First-principles data

Compound, Space group, Method, ΔE_f [eV/atom]
CaAgZn5, "Pnma, No. 62", r2SCAN meta-GGA, -0.2
CoRhBr6, "R-3, No. 148", r2SCAN meta-GGA, -0.6